Calculated properties

At the r2SCAN+rVV10 level, a random alloy of Hf0.259Ti0.741Se2 [P-3m1] shows a cell volume per atom of 22.9 Å^3/atom. According to r2SCAN, Li2BeSi [F-43m] has a cell volume per atom of 11.7 Å^3/atom. At the PBEsol level, TaCo5Zn4 [P4/mmm] shows a cell volume per atom of 11.9 Å^3/atom. According to HSE06, LiNdTi2O6 [Pmc21] has a cell volume per atom of 11.2 Å^3/atom.